Computed values

wurtzite ZnS [No. 186], starting from the wurtzite structure; GGA-PBEsol; entropy at 298.15 K 58.94 J/(mol K); vs measured: ZnS (F-43m): standard entropy = 57.7 J/(mol K) (298 K, more stable of two crystalline forms)
VZn3 [No. 221], external pressure of 2 GPa; GGA-PBEsol; lowest optical phonon at the zone centre (negative if imaginary) 166.2 cm⁻¹; mean linear thermal expansion coefficient at 300 K 11.57 10⁻⁶/K; mean Grüneisen parameter at 300 K 1.684; heat capacity at constant pressure at 300 K 95.96 J/(mol K); entropy at 298.15 K 120.68 J/(mol K)
Ga2NP [No. 160]; PET-OMAD-S (machine-learned potential); lowest optical phonon at the zone centre (negative if imaginary) 95.31 cm⁻¹; mean linear thermal expansion coefficient at 300 K 6.642 10⁻⁶/K; thermal expansion coefficient across the c axis at 300 K 9.488 10⁻⁶/K; thermal expansion coefficient along the c axis at 300 K 0.950 10⁻⁶/K; mean Grüneisen parameter at 300 K 0.971; heat capacity at constant pressure at 300 K 82.72 J/(mol K)
Cu2MoSe4 [No. 121]; r2SCAN+rVV10, harmonic; ratio of the lowest phonon gap's upper edge to its lower (1 if there is no gap) by r2SCAN 1.23; zero-point energy by r2SCAN 31.3 meV per atom; vibrational entropy at 298 K by r2SCAN 248.5 J/(mol K)
LuIr2B2 [Fddd]; a learned potential, harmonic, at constant volume, on a structure that the potential relaxed and DFT didn't; harmonic heat capacity at 298 K by a learned potential 102.5 J/(mol K)
rocksalt HfB [No. 225]; GGA-PBE; mean linear thermal expansion coefficient at 300 K 6.294 10⁻⁶/K; mean Grüneisen parameter at 300 K 1.347; heat capacity at constant pressure at 300 K 41.58 J/(mol K); entropy at 298.15 K 48.06 J/(mol K)
MgHfN2 [No. 166]; PBEsol, quasi-harmonic to first order, at constant pressure; heat capacity at constant pressure at 300 K by PBEsol 77.6 J/(mol K)
MoAl5 [No. 182]; PET-OMAD-S (machine-learned potential); lowest optical phonon at the zone centre (negative if imaginary) 143.8 cm⁻¹; mean linear thermal expansion coefficient at 300 K 10.49 10⁻⁶/K; thermal expansion coefficient across the c axis at 300 K 10.61 10⁻⁶/K; thermal expansion coefficient along the c axis at 300 K 10.24 10⁻⁶/K; mean Grüneisen parameter at 300 K 1.649; heat capacity at constant pressure at 300 K 133.98 J/(mol K)
CaSbO2I [No. 107]; PET-MAD, harmonic (on a structure that the potential relaxed and DFT didn't); ratio of the lowest phonon gap's upper edge to its lower (1 if there is no gap) by a learned potential 1; zero-point energy by a learned potential 43.7 meV per atom; vibrational entropy at 298 K by a learned potential 146.5 J/(mol K); harmonic heat capacity at 298 K by a learned potential 109.0 J/(mol K)
Ti2O3(C4O4) [Cmmm]; PBEsol, harmonic, at constant volume; harmonic heat capacity at 298 K by PBEsol 200 J/(mol K)
antifluorite Li2Se; GGA-PBEsol; mean linear thermal expansion coefficient at 300 K 23.28 10⁻⁶/K; mean Grüneisen parameter at 300 K 1.204; heat capacity at constant pressure at 300 K 66.75 J/(mol K); entropy at 298.15 K 75.00 J/(mol K); vs measured: heat capacity = 71.47 J/(mol K) (298.15 K), standard entropy = 71.2 J/(mol K) (298 K)
In4P3As [No. 215]; GGA-PBEsol; lowest optical phonon at the zone centre (negative if imaginary) 57.29 cm⁻¹; mean linear thermal expansion coefficient at 300 K 4.674 10⁻⁶/K; mean Grüneisen parameter at 300 K 0.613; heat capacity at constant pressure at 300 K 183.92 J/(mol K); entropy at 298.15 K 271.84 J/(mol K)
Ag [Fm-3m], at 9 GPa; PET-OMAD-S (machine-learned potential); mean linear thermal expansion coefficient at 300 K 13.65 10⁻⁶/K; mean Grüneisen parameter at 300 K 2.529; heat capacity at constant pressure at 300 K 24.73 J/(mol K); entropy at 298.15 K 37.06 J/(mol K); vs measured: Ag (Fm-3m) at ambient pressure: linear thermal expansion coefficient = 19.5 10⁻⁶/K, heat capacity = 25.2 J/(mol K) (298 K); Ag (close-packed, Fm-3m) at ambient pressure: Grüneisen parameter = 2.4; Ag (native silver, Fm-3m) at ambient pressure: standard entropy = 42.55 J/(mol K) (298 K)
NaCaAgC4 [No. 160]; PBEsol, harmonic; ratio of the lowest phonon gap's upper edge to its lower (1 if there is no gap) by PBEsol 1.08; zero-point energy by PBEsol 72.3 meV per atom; vibrational entropy at 298 K by PBEsol 199.5 J/(mol K)
NaBi2InO6 [No. 143], element: Bi; r2SCAN, harmonic; ratio of the lowest phonon gap's upper edge to its lower (1 if there is no gap) by r2SCAN 1; zero-point energy by r2SCAN 52.6 meV per atom; vibrational entropy at 298 K by r2SCAN 247 J/(mol K); mean frequency of Bi's vibrations by r2SCAN 127 cm⁻¹; mean force constant of Bi by r2SCAN 302 N/m; root-mean-square displacement of Bi along one axis at 0 K by r2SCAN 0.0298 Å
β-MgPd3 [No. 221]; PET-OMAD-S (machine-learned potential); lowest optical phonon at the zone centre (negative if imaginary) 141.2 cm⁻¹; mean linear thermal expansion coefficient at 300 K 10.08 10⁻⁶/K; mean Grüneisen parameter at 300 K 1.697; heat capacity at constant pressure at 300 K 95.80 J/(mol K); entropy at 298.15 K 137.00 J/(mol K)
NaTiS2 [R-3m]; GGA-PBEsol; entropy at 298.15 K 112.36 J/(mol K)
Sr2Y5As4 [No. 164], element: Sr; a learned potential, harmonic, on a structure that the potential relaxed and DFT didn't; ratio of the lowest phonon gap's upper edge to its lower (1 if there is no gap) by a learned potential 1; zero-point energy by a learned potential 25.6 meV per atom; vibrational entropy at 298 K by a learned potential 419 J/(mol K); mean frequency of Sr's vibrations by a learned potential 77 cm⁻¹
TaW2 [No. 164]; PBEsol, quasi-harmonic to first order, at constant pressure; heat capacity at constant pressure at 300 K by PBEsol 72.6 J/(mol K)
Ti3Al [P63/mmc], at 4.5 GPa; PET-OMAD-S (machine-learned potential); entropy at 298.15 K 99.72 J/(mol K)
CrB-type HfAl; PBEsol, quasi-harmonic to first order, at constant pressure, with the electrons' part, if any; heat capacity at constant pressure at 300 K by PBEsol 47.0 J/(mol K)
LiBeSb [P63mc]; a learned potential, harmonic, at constant volume, on a structure that the potential relaxed and DFT didn't; harmonic heat capacity at 298 K by a learned potential 63.3 J/(mol K)
Ti2SiC MAX phase, element: Si; PBEsol, harmonic, at constant volume; harmonic heat capacity at 298 K by PBEsol 76.4 J/(mol K)
ZnHg3Te4 [P-43m]; GGA-PBEsol; mean Grüneisen parameter at 300 K 0.678; heat capacity at constant pressure at 300 K 195.84 J/(mol K); entropy at 298.15 K 400.72 J/(mol K)